Formula & Symmetry & Theory & Result \\
\hline
SrPbGeS4 & No. 11 & r2SCAN+rVV10 & avg. Bader charge (Sr) 1.56 e; avg. Bader charge (Pb) 1.18 e; avg. Bader charge (Ge) 1.38 e; avg. Bader charge (S) -1.03 e \\
Ti3Ru4Ge & No. 47 & r2SCAN & avg. Bader charge (Ti) 1.47 e; avg. Bader charge (Ru) -1.13 e; avg. Bader charge (Ge) 0.10 e \\
C3H9AsN6O4 & P-1 & r2SCAN+rVV10 & avg. Bader charge (C) 1.75 e; avg. Bader charge (H) 0.54 e; avg. Bader charge (As) 2.82 e; avg. Bader charge (O) -1.24 e; avg. Bader charge (N) -1.32 e \\
YAg2Sb2 & No. 63 & r2SCAN & avg. Bader charge (Y) 1.68 e; avg. Bader charge (Ag) -0.09 e; avg. Bader charge (Sb) -0.75 e \\
Nb3AtBr7 & P3m1 & r2SCAN+rVV10 & avg. Bader charge (Nb) 1.36 e; avg. Bader charge (At) -0.16 e; avg. Bader charge (Br) -0.56 e \\
LaY2In2 & No. 127 & r2SCAN & avg. Bader charge (La) 0.67 e; avg. Bader charge (Y) 1.34 e; avg. Bader charge (In) -1.68 e \\
NbVAl6 & No. 123 & r2SCAN & avg. Bader charge (Nb) -0.64 e; avg. Bader charge (V) -0.03 e; avg. Bader charge (Al) 0.11 e \\
Tl4As2O7 & P-3m1 & r2SCAN & avg. Bader charge (Tl) 0.77 e; avg. Bader charge (As) 2.79 e; avg. Bader charge (O) -1.24 e \\
Sr3Cu4 & No. 63 & r2SCAN & avg. Bader charge (Sr) 1.21 e; avg. Bader charge (Cu) -0.91 e \\
TiNiRuRh & No. 47 & r2SCAN & avg. Bader charge (Ti) 1.50 e; avg. Bader charge (Ni) -0.25 e; avg. Bader charge (Ru) -0.52 e; avg. Bader charge (Rh) -0.73 e \\
Sc8GeP3Te4 & No. 166 & r2SCAN & avg. Bader charge (Sc) 1.63 e; avg. Bader charge (Ge) -1.96 e; avg. Bader charge (P) -1.95 e; avg. Bader charge (Te) -1.30 e \\
Cd3In2Cl8 & No. 12 & r2SCAN+rVV10 & avg. Bader charge (Cd) 1.22 e; avg. Bader charge (In) 0.83 e; avg. Bader charge (Cl) -0.66 e \\